## Sc4In3Ge (space group Pmm2)
r²SCAN results
3d-projected local density of states at the Fermi level per eV per scandium atom: 1.22
5s-projected local density of states at the Fermi level per eV per indium atom: 0.015
5p-projected local density of states at the Fermi level per eV per indium atom: 0.37
4s-projected local density of states at the Fermi level per eV per germanium atom: 0.010
4p-projected local density of states at the Fermi level per eV per germanium atom: 0.19

## Dy3Rh4Ge13 (space group Pm-3n, no. 223)
r²SCAN results
5d-projected local density of states at the Fermi level per eV per dysprosium atom: 0.26
4d-projected local density of states at the Fermi level per eV per rhodium atom: 0.19
4s-projected local density of states at the Fermi level per eV per germanium atom: 0.038
4p-projected local density of states at the Fermi level per eV per germanium atom: 0.24

## EuAu2Cl8 (space group I422, no. 97)
r2SCAN+rVV10 results
5d-projected local density of states at the Fermi level per eV per europium atom: 0.084
4f-projected local density of states at the Fermi level per eV per europium atom: 4.40
5d-projected local density of states at the Fermi level per eV per gold atom: 0.26
3p-projected local density of states at the Fermi level per eV per chlorine atom: 0.12

## ScMgCu2 (space group P4/mmm, no. 123)
r²SCAN results
3d-projected local density of states at the Fermi level per eV per scandium atom: 0.92
3d-projected local density of states at the Fermi level per eV per copper atom: 0.092

## Y3O2N (space group Pnma)
r²SCAN results
4d-projected local density of states at the Fermi level per eV per yttrium atom: 0.46
2p-projected local density of states at the Fermi level per eV per oxygen atom: 0.054
2p-projected local density of states at the Fermi level per eV per nitrogen atom: 0.066

## Sc5Co2Ge (space group I4/mcm, no. 140)
r²SCAN results
3d-projected local density of states at the Fermi level per eV per scandium atom: 0.79
3d-projected local density of states at the Fermi level per eV per cobalt atom: 0.52
4s-projected local density of states at the Fermi level per eV per germanium atom: 0.014
4p-projected local density of states at the Fermi level per eV per germanium atom: 0.15

## ordered TaSe1.5S0.5 (space group P-6m2, no. 187)
r2SCAN+rVV10 results
5d-projected local density of states at the Fermi level per eV per tantalum atom: 0.94
4p-projected local density of states at the Fermi level per eV per selenium atom: 0.13
3p-projected local density of states at the Fermi level per eV per sulfur atom: 0.14

## NbVPd4 (space group C2/m, no. 12)
r²SCAN results
4d-projected local density of states at the Fermi level per eV per niobium atom: 0.77
3d-projected local density of states at the Fermi level per eV per vanadium atom: 0.98
4d-projected local density of states at the Fermi level per eV per palladium atom: 0.20